Q: What does r2SCAN+rVV10 give for MoCs<sub>2</sub>O<sub>2</sub>S<sub>2</sub> (space group P2<sub>1</sub>/c)?
A: The atomic volume is 28.2 Å³ per atom.

Q: What does HSEsol give for RbAs<sub>3</sub>O<sub>6</sub> (space group P-1)?
A: The atomic volume is 17.4 Å³ per atom.

Q: What does hybrid DFT (HSE06) give for PdNb<sub>4</sub> (space group Fmmm)?
A: The atomic volume is 17.1 Å³ per atom.

Q: What does r2SCAN+rVV10 give for MgLiKSiS<sub>4</sub> (space group I-4)?
A: The atomic volume is 21.6 Å³ per atom.

Q: What does r2SCAN+rVV10 give for TaTlI<sub>6</sub> (space group C2/c)?
A: The atomic volume is 39.2 Å³ per atom.

Task: estimate the r2SCAN+rVV10 result for yttrium(II) oxide (space group P-3m1).
Answer: atomic volume 18.7 Å³ per atom

Task: estimate the rVV10 result for Sc4O4I3Br (space group Cm).
Answer: atomic volume 22.0 Å³ per atom

Task: estimate the DFT (r2SCAN) result for Y4Sc3Rh2 (space group C2/m).
Answer: atomic volume 25.7 Å³ per atom

Q: What does DFT (r2SCAN) give for Bi<sub>3</sub>Au<sub>2</sub>Ag<sub>4</sub> (space group C2/m)?
A: The atomic volume is 22.4 Å³ per atom.

Q: What does r2SCAN+rVV10 give for La(H<sub>2</sub>PO<sub>2</sub>)<sub>3</sub>·H<sub>2</sub>O (space group P-1)?
A: The atomic volume is 11.4 Å³ per atom.

Q: What does DFT (r2SCAN) give for Zn<sub>2</sub>AgY (space group Cmcm)?
A: The atomic volume is 19.0 Å³ per atom.

Task: estimate the SevenNet-l3i5 (machine-learned potential) result for HgMg<sub>3</sub>Se<sub>4</sub> (space group Pmm2).
Answer: atomic volume 28.0 Å³ per atom